LDA gives GaP (P63/mmc) a conventional cell volume (Z = 2) of 94.16 Å³.
PET-OMat-S (machine-learned potential) gives HfWTi3C5 (R3m) a conventional cell volume (hexagonal axes, Z = 3) of 321.1 Å³ and a volume per atom of 10.70 Å³.
BLYP gives CdI2-type palladium ditelluride a conventional cell volume (3 atoms) of 84.89 Å³.
r2SCAN gives Hf<sub>6</sub>MoCu (Pmmm, orthorhombic) a conventional cell volume of 158.8 Å³ and a number of formula units Z of 1.
r2SCAN gives Zr<sub>4</sub>Au<sub>4</sub>AlGa<sub>3</sub> (P-43m, cubic) a conventional cell volume of 246.7 Å³ and a number of formula units Z of 1.
PET-MAD-S 1.6+D3(BJ) (machine-learned potential) predicts that lithium zinc thiophosphate (I-4, tetragonal) has a conventional cell volume of 291.0 Å³ and a number of atoms in the cell of 14.
PBE gives V<sub>3</sub>TaNb<sub>2</sub>C<sub>6</sub> (P-6, hexagonal) a conventional cell volume (12 atoms) of 137.2 Å³ and a volume per atom of 11.43 Å³.
HSE06 predicts that Pd<sub>2</sub>AgZn (Fm-3m, cubic) has a conventional cell volume (Z = 4) of 244.2 Å³.
r2SCAN predicts that Al<sub>12</sub>W<sub>5</sub>O<sub>33</sub> (R-3c, rhombohedral) has a conventional cell volume (hexagonal axes) of 2763 Å³, a number of atoms in the cell of 300 and a volume per atom of 9.210 Å³.
HSEsol predicts that gold monoselenide (C2/m, monoclinic) has a conventional cell volume of 191.3 Å³ and a number of formula units Z of 4.
r2SCAN+rVV10 gives Tl<sub>3</sub>Pu<sub>2</sub>TiSe<sub>6</sub> (C2/m, monoclinic) a conventional cell volume of 667.4 Å³, a number of atoms in the cell of 24 and a volume per atom of 27.81 Å³.
EAM (force field) gives Ta3Mo4 (I4/mmm) a conventional cell volume of 231.6 Å³ and a number of atoms in the cell of 14.
MACE-MPA-0 (machine-learned potential) gives MnFePtGa (F-43m, cubic) a conventional cell volume (Z = 4) of 220.4 Å³.
r2SCAN gives Au<sub>6</sub>In<sub>5</sub>GeSe<sub>12</sub> (P1, triclinic) a conventional cell volume (48 atoms) of 1368 Å³.
PET-OMat-S (machine-learned potential) predicts that Sr<sub>6</sub>N<sub>2</sub>PSb (P4/mmm, tetragonal) has a conventional cell volume of 273.6 Å³ and a number of atoms in the cell of 10.
SevenNet-0 (machine-learned potential) gives Ti<sub>3</sub>S (P6<sub>3</sub>22, hexagonal) (remark: doubtful: it relaxed to a cell whose proportions differ from the given one's by over 8%) a conventional cell volume of 134.8 Å³ and a number of atoms in the cell of 8.
HSE06 gives Pd<sub>2</sub>GeSi (Pmc2<sub>1</sub>, orthorhombic) a conventional cell volume of 122.5 Å³, a number of atoms in the cell of 8 and a volume per atom of 15.31 Å³.
LDA gives Au<sub>2</sub>Ni<sub>3</sub>In<sub>2</sub> (Cm, monoclinic) a conventional cell volume of 218.0 Å³ and a number of atoms in the cell of 14.
r2SCAN+D4 predicts that rhombohedral antimony(III) selenide has a conventional cell volume (hexagonal axes, 15 atoms) of 408.8 Å³.
optB88-vdW predicts that VTaC (P2<sub>1</sub>/m, monoclinic) has a conventional cell volume (Z = 2) of 75.53 Å³ and a volume per atom of 12.59 Å³.
r2SCAN+rVV10 gives tetragonal CrZnTe2 (I-42d) a conventional cell volume of 464.8 Å³ and a number of formula units Z of 4.
SevenNet-l3i5 (machine-learned potential) gives rhombohedral potassium niobium oxide (R3m, rhombohedral) a conventional cell volume (hexagonal axes, Z = 3) of 205.3 Å³.
rev-vdW-DF2 gives disilicon tritelluride (R-3, rhombohedral) a conventional cell volume (hexagonal axes, Z = 24) of 3929 Å³ and a volume per atom of 32.74 Å³.
HSEsol gives Cs<sub>2</sub>Au<sub>2</sub>HgBi<sub>2</sub> (C2/m, monoclinic) a conventional cell volume (14 atoms) of 638.4 Å³ and a volume per atom of 45.60 Å³.
PET-OMat-S (machine-learned potential) gives Nb2CoAl4 (Cm) a conventional cell volume (14 atoms) of 217.3 Å³.
PBE gives V<sub>3</sub>O<sub>2</sub>N (P4/mmm, tetragonal) a conventional cell volume of 60.30 Å³ and a number of formula units Z of 1.
r2SCAN+U gives InTiO<sub>3</sub> (P6<sub>3</sub>/mmc, hexagonal) a conventional cell volume of 120.4 Å³, a number of formula units Z of 2 and a volume per atom of 12.04 Å³.
PET-OMat-S (machine-learned potential) predicts that Mn3FeAl6 (Amm2) has a conventional cell volume (Z = 2) of 260.4 Å³.
r2SCAN predicts that PbGeSnSSe2 (Amm2) has a conventional cell volume (Z = 4) of 635.7 Å³ and a volume per atom of 26.49 Å³.
PBE+D3(BJ) predicts that platinum(IV) sulfide (P-3m1, trigonal) has a conventional cell volume (3 atoms) of 51.73 Å³.
PBEsol gives Zr<sub>2</sub>Mo<sub>3</sub>Cr (R-3m, rhombohedral) a conventional cell volume (hexagonal axes) of 306.2 Å³ and a number of atoms in the cell of 18.
r2SCAN+U gives InTiIrO5 (P-1) a conventional cell volume of 189.8 Å³ and a number of formula units Z of 2.